First-principles data

tetragonal Ca2PtCu3Ga4 intermetallic (P-4m2) | r2SCAN | N(EF): 0.42 per eV per atom
orthorhombic MnCu3 intermetallic (Pmmn) | r2SCAN | N(EF): 0.34 per eV per atom
Ti4SnTe8 (F-43m) | r2SCAN+rVV10 | N(EF): 0.44 per eV per atom
tetragonal GeTeTh (I4/mmm) | r2SCAN+rVV10 | N(EF): 0.20 per eV per atom
tetragonal TaRu2Zn intermetallic (P4/mmm) | r2SCAN | N(EF): 0.50 per eV per atom
tetragonal Au2PdAl intermetallic (P4/mmm) | r2SCAN | N(EF): 0.47 per eV per atom
Sc3Zr2Cu3 (Immm) | r2SCAN | N(EF): 0.82 per eV per atom
Ba3Pd7Au2 (R-3m) | r2SCAN | N(EF): 0.22 per eV per atom
orthorhombic ScTaRu2 intermetallic (Pmma) | r2SCAN | N(EF): 0.22 per eV per atom
hexagonal CaGaSi (calcium gallium silicide) (P-6m2) | r2SCAN | N(EF): 0.29 per eV per atom
tetragonal Pd9Cu2Zn intermetallic (P4/mmm) | r2SCAN | N(EF): 1.01 per eV per atom
tetragonal Ca2Rh5AgSi2 (calcium rhodium silver silicide) (P4/mbm) | r2SCAN | N(EF): 0.47 per eV per atom
hexagonal TiPdZn intermetallic (P63/mmc) | r2SCAN | N(EF): 0.46 per eV per atom
LaIrCuAl5 (Imm2) | r2SCAN | N(EF): 0.31 per eV per atom
rhombohedral LaRhBr (lanthanum rhodium bromide) (R-3m) | r2SCAN+rVV10 | N(EF): 0.036 per eV per atom
triclinic AsMnO2 (P-1) | r2SCAN+U | N(EF): 0.28 per eV per atom
cubic PdAgAu2 intermetallic (Fm-3m) | r2SCAN | N(EF): 0.27 per eV per atom
tetragonal BaMgRuGa2 intermetallic (P4/mmm) | r2SCAN | N(EF): 0.28 per eV per atom
rhombohedral SrCuAu4Sn2 intermetallic (R-3m) | r2SCAN | N(EF): 0.27 per eV per atom
monoclinic CaIn6Bi2 intermetallic (C2/m) | r2SCAN+rVV10 | N(EF): 0.37 per eV per atom
rhombohedral Mg4Rh3Au intermetallic (R-3m) | r2SCAN | N(EF): 0.37 per eV per atom
Ca4AuInPb2 (R-3m) | r2SCAN | N(EF): 0.12 per eV per atom
CsRb2Ag2Cl7 (I4/mmm) | r2SCAN+rVV10 | N(EF): 0.18 per eV per atom
monoclinic Sr2PtAg intermetallic (P21/m) | r2SCAN | N(EF): 0.37 per eV per atom